HSE06 predicts that Cu1 Mg6 Pd2(11-20) in P-3m1, No. 164 (6.9 Å thick) has a calculated E$_{g}$ of 0.00 eV.

r²SCAN + spin-orbit coupling gives holes in the valence band of Ba1 Ca2 In6 O12 in P-6, No. 174 (remark: The holes are so heavy that they may hop rather than move in bands, which the calculation assumes) a maximum power factor divided by relaxation time at room temperature of 14 ×10¹⁰ W/(m K² s) and a maximum power factor divided by relaxation time at 900 K of 18 ×10¹⁰ W/(m K² s).